1. Y₂FeAl₃ (space group R3̄m, #166): r2SCAN cell volume (hexagonal axes, Z = 3) 350.1 Å³, volume per atom 19.45 Å³
2. tetragonal KN3 (space group I4/mcm): PBEsol volume of the unit cell (16 atoms) 259.0 Å³
3. Na3TlPu2Se6 (space group C2/m): r2SCAN+rVV10 volume of the conventional unit cell (Z = 2) 640.1 Å³, volume per atom 26.67 Å³
4. GeSiB₇As₇ (space group Pmm2, #25): HSE06 cell volume V (Z = 1) 231.2 Å³
5. Th2N2H (space group P-3m1): r2SCAN unit cell volume (Z = 1) 87.15 Å³
6. Cu₂SnTe₃ (space group Imm2, #44): PBEsol volume of the conventional unit cell (Z = 2) 335.5 Å³
7. A15 Mo3Sn (space group Pm-3n): r2SCAN+rVV10 volume of the conventional unit cell 131.0 Å³, number of atoms in the cell 8
8. Heusler Ni₂TiGa: revTPSS volume of the unit cell 196.2 Å³, number of formula units Z 4